Task: estimate the r2SCAN result for Ruddlesden-Popper Ba2SnO4 ((001) biaxial strain, ε = -1.6%).
Answer: static ε_r 16.1